| Formula | Symmetry | Functional | Result |
|---|---|---|---|
| BiMgPtO6 | P42nm | DFT-r2SCAN | orbital-resolved DOS at E_F for Bi 6s (eV⁻¹ per Bi atom) 0.003; orbital-resolved DOS at E_F for Bi 6p (eV⁻¹ per Bi atom) 0.019; orbital-resolved DOS at E_F for Pt 5d (eV⁻¹ per Pt atom) 0.59; orbital-resolved DOS at E_F for O 2p (eV⁻¹ per O atom) 0.18 |
| orthorhombic Nb2RhIr5 | Pbam | DFT-r2SCAN | orbital-resolved DOS at E_F for Nb 4d (eV⁻¹ per Nb atom) 0.18; orbital-resolved DOS at E_F for Rh 4d (eV⁻¹ per Rh atom) 0.34; orbital-resolved DOS at E_F for Ir 5d (eV⁻¹ per Ir atom) 0.32 |
| cubic YMgAg2 | Fm-3m | DFT-r2SCAN | orbital-resolved DOS at E_F for Y 4d (eV⁻¹ per Y atom) 1.51; orbital-resolved DOS at E_F for Ag 4d (eV⁻¹ per Ag atom) 0.057 |
| cubic Ru2AlSn | Fm-3m | DFT-r2SCAN | orbital-resolved DOS at E_F for Ru 4d (eV⁻¹ per Ru atom) 0.48; orbital-resolved DOS at E_F for Al 3p (eV⁻¹ per Al atom) 0.092; orbital-resolved DOS at E_F for Sn 5s (eV⁻¹ per Sn atom) 0.005; orbital-resolved DOS at E_F for Sn 5p (eV⁻¹ per Sn atom) 0.10 |
| rhombohedral CuAgAu4Zn2 | R-3m | DFT-r2SCAN | orbital-resolved DOS at E_F for Cu 3d (eV⁻¹ per Cu atom) 0.098; orbital-resolved DOS at E_F for Ag 4d (eV⁻¹ per Ag atom) 0.048; orbital-resolved DOS at E_F for Au 5d (eV⁻¹ per Au atom) 0.061; orbital-resolved DOS at E_F for Zn 3d (eV⁻¹ per Zn atom) 0.005 |
| tetragonal Y2PtAu3Al4 | P-4m2 | DFT-r2SCAN | orbital-resolved DOS at E_F for Y 4d (eV⁻¹ per Y atom) 0.80; orbital-resolved DOS at E_F for Pt 5d (eV⁻¹ per Pt atom) 0.32; orbital-resolved DOS at E_F for Au 5d (eV⁻¹ per Au atom) 0.090; orbital-resolved DOS at E_F for Al 3p (eV⁻¹ per Al atom) 0.36 |
| orthorhombic V12CoGe3 | Pmmm | DFT-r2SCAN | orbital-resolved DOS at E_F for V 3d (eV⁻¹ per V atom) 1.16; orbital-resolved DOS at E_F for Co 3d (eV⁻¹ per Co atom) 0.59; orbital-resolved DOS at E_F for Ge 4s (eV⁻¹ per Ge atom) 0.016; orbital-resolved DOS at E_F for Ge 4p (eV⁻¹ per Ge atom) 0.15 |
| tetragonal LaSc4Au5 | P4/mmm | DFT-r2SCAN | orbital-resolved DOS at E_F for La 5d (eV⁻¹ per La atom) 1.13; orbital-resolved DOS at E_F for La 4f (eV⁻¹ per La atom) 0.12; orbital-resolved DOS at E_F for Sc 3d (eV⁻¹ per Sc atom) 0.68; orbital-resolved DOS at E_F for Au 5d (eV⁻¹ per Au atom) 0.081 |